Computed values

compound; symmetry; theory; result
Ag1 Br3 Na2; Immm; r²SCAN; cell volume (12 atoms) 306.3 Å³
S2 Se3 Te1 Zn6; P3m1; r²SCAN; "cell volume 271.2 Å³; number of atoms in the cell 12; volume per atom 22.60 Å³"
Au2 Ge2 Mg1 Sr1; P-3m1; r²SCAN; "cell volume 127.0 Å³; number of formula units Z 1"
Ag6 Ga1 Hg1; P4/mmm; PET-MAD-S 1.6 (machine-learned potential); "cell volume (8 atoms) 141.2 Å³; volume per atom 17.65 Å³"
C1 Ti6 Zn2; P4/mmm; HISS; cell volume (9 atoms) 134.5 Å³
Hg2 La1 Zn1; Fm-3m; GGA-PBEsol; cell volume (Z = 4) 370.5 Å³
Hg1 Mg2 Te6 Zn3; P3m1; GGA-PBEsol; "cell volume 369.0 Å³; number of atoms in the cell 12"
zinc monoxide (ZnO); R3m; vdW-DF2; "cell volume (hexagonal axes) 234.7 Å³; number of atoms in the cell 18"